Calculated properties

At the DFT (r2SCAN) level, ScZr2Ru (space group Imm2) shows a N_3d(EF) of Sc in states/(eV·Sc atom) of 0.54, a N_4d(EF) of Zr in states/(eV·Zr atom) of 0.70 and a N_4d(EF) of Ru in states/(eV·Ru atom) of 0.21. At the DFT (r2SCAN) level, PtIrO4 (space group Cmmm) shows a N_5d(EF) of Pt in states/(eV·Pt atom) of 0.41, a N_5d(EF) of Ir in states/(eV·Ir atom) of 0.70 and a N_2p(EF) of O in states/(eV·O atom) of 0.17. According to DFT (r2SCAN), ScCo3Zn9 (space group C2/m) has a N_3d(EF) of Sc in states/(eV·Sc atom) of 1.13, a N_3d(EF) of Co in states/(eV·Co atom) of 0.75 and a N_3d(EF) of Zn in states/(eV·Zn atom) of 0.010. According to DFT (r2SCAN), YIrB4 (space group I4/mmm) has a N_4d(EF) of Y in states/(eV·Y atom) of 0.21, a N_5d(EF) of Ir in states/(eV·Ir atom) of 0.22 and a N_2p(EF) of B in states/(eV·B atom) of 0.084. According to DFT (r2SCAN), Fe5Sn7 (space group I4mm) has a N_3d(EF) of Fe in states/(eV·Fe atom) of 0.63, a N_5s(EF) of Sn in states/(eV·Sn atom) of 0.081 and a N_5p(EF) of Sn in states/(eV·Sn atom) of 0.29. According to DFT (r2SCAN), Ba8PdAu2 (space group C2/m) has a N_5d(EF) of Ba in states/(eV·Ba atom) of 1.07, a N_4d(EF) of Pd in states/(eV·Pd atom) of 0.053 and a N_5d(EF) of Au in states/(eV·Au atom) of 0.035. At the DFT (r2SCAN) level, La2Ge3Si (space group Pmm2) shows a N_5d(EF) of La in states/(eV·La atom) of 0.60, a N_4f(EF) of La in states/(eV·La atom) of 0.15, a N_4s(EF) of Ge in states/(eV·Ge atom) of 0.085, a N_4p(EF) of Ge in states/(eV·Ge atom) of 0.31 and a N_3p(EF) of Si in states/(eV·Si atom) of 0.29. At the DFT (r2SCAN) level, Mg17PdZn11 (space group Cm) shows a N_4d(EF) of Pd in states/(eV·Pd atom) of 0.11 and a N_3d(EF) of Zn in states/(eV·Zn atom) of 0.005. At the DFT (r2SCAN) level, HfTi2Al3 (space group Cmmm) shows a N_5d(EF) of Hf in states/(eV·Hf atom) of 0.78, a N_3d(EF) of Ti in states/(eV·Ti atom) of 1.04 and a N_3p(EF) of Al in states/(eV·Al atom) of 0.17. According to DFT (r2SCAN), Y2Ru3Pd (space group R-3m) has a N_4d(EF) of Y in states/(eV·Y atom) of 0.21, a N_4d(EF) of Ru in states/(eV·Ru atom) of 0.71 and a N_4d(EF) of Pd in states/(eV·Pd atom) of 0.071. According to DFT (r2SCAN), SmRhZn (space group Pnma) has a N_5d(EF) of Sm in states/(eV·Sm atom) of 0.60, a N_4d(EF) of Rh in states/(eV·Rh atom) of 0.29 and a N_3d(EF) of Zn in states/(eV·Zn atom) of 0.008. At the DFT (r2SCAN) level, Ti2InSb3 (space group P-4m2) shows a N_3d(EF) of Ti in states/(eV·Ti atom) of 0.49, a N_5s(EF) of In in states/(eV·In atom) of 0.027, a N_5p(EF) of In in states/(eV·In atom) of 0.10, a N_5s(EF) of Sb in states/(eV·Sb atom) of 0.011 and a N_5p(EF) of Sb in states/(eV·Sb atom) of 0.12.